r2SCAN+rVV10 predicts that ordered In0.5Al0.5N in Pmc21 has a net spin moment of 0.00 μB/atom.
r2SCAN shifted to the HSE06 gap predicts that La3Mg2O9Ta in P21/c has a refractive index at 589 nm in a direction 17° from the a axis of 2.06, a RI at 589 nm (along b) of 2.07 and a n (λ = 589 nm, E at 42° to c) of 2.08.
r2SCAN+rVV10 predicts that YUSe4 in C2/m has a convex hull distance ΔE_hull of 61 meV atom⁻¹, a cohesive energy (E_coh) of 5.16 eV per atom, a crystal density of 5.95 g/cm3 and a SOC-corrected formation energy of -1.653 eV per atom.
HSE06 hybrid DFT gives GaLuO6Te in P312 a theoretical smallest direct gap of 5.24 eV, a theoretical band gap with SOC of 5.05 eV and a theoretical minimum vertical band gap in the presence of SOC of 5.24 eV.